Simulation summary

According to r²SCAN, Cs 3d core electrons in orthorhombic Ag1 Cs2 Nb1 Se4 in Fddd (reference: caesium, in space group 229) has a binding energy from the valence band top of 724.27 eV, a binding energy shift of -2.33 eV, an initial state part of the shift of -3.36 eV and a screening part of the shift of 1.02 eV.
According to GGA-PBEsol, rhombohedral Au2 In1 Sb2 Sn1 in R3m has a lowest optical phonon at the zone centre (negative if imaginary) of 35.55 cm⁻¹.
According to r2SCAN+rVV10, cubic Ga7 In1 Sb8 in F-43m has a vibrational free energy (50 K) of 26 meV/atom, a vibrational free energy (100 K) of 20 meV/atom, a vibrational free energy (200 K) of -4 meV/atom, a vibrational free energy (298 K) of -39 meV/atom, a vibrational free energy (600 K) of -189 meV/atom and a vibrational free energy (1000 K) of -448 meV/atom.
According to MACE-MPA-0 (machine-learned potential), orthorhombic Ge5 Si1 Sn4 in Imm2 (-3% (010) biaxial strain, out-of-plane dimension fixed) has a lowest optical phonon at the zone centre (negative if imaginary) of 32.92 cm⁻¹.
According to r²SCAN, cubic Ir1 Rh3 in Pm-3m has an electron-phonon coupling constant λ of 0.437 and an electrons' mean free path at 300 K of 6.695 nm.
According to r²SCAN, hexagonal Au1 B1 Ni3 Y1 in P6/mmm has a rms displacement at 298 K (Y, c) of 0.106 Å, a rms displacement at 298 K (Y, perpendicular to c) of 0.079 Å, a rms displacement at 298 K (Ni, c) of 0.070 Å, a rms displacement at 298 K (Ni, perpendicular to c) of 0.077 Å, a rms displacement at 298 K (Au, c) of 0.065 Å and a rms displacement at 298 K (Au, perpendicular to c) of 0.074 Å.
According to r²SCAN, orthorhombic In1 Ni2 P1 in Pmmn has a field gradient Vzz (Ni) of -3.08 ×10²¹ V/m², a field gradient's asymmetry (Ni) of 0.31, a quadrupole coupling size (Ni) of 12.1 MHz, a highest NQR line (Ni) of 6.13 MHz, a field gradient Vzz (In) of 2.71 ×10²¹ V/m² and a field gradient's asymmetry (In) of 0.69.
At the HSE06 level, hexagonal Ge3 Sc5 in P63/mcm ((0001) plane strained biaxially by +3%) (remark: doubtful: the average over energy may be far from the value at the Fermi level itself, and can even change the other way) shows a density of states within about 0.4 eV of the Fermi level of 0.453 states/eV per atom.